Mn3B4 (space group #12) by DFT-PBEsol (remark: another spin order may be lower) → total magnetic moment per formula unit 4.59 μB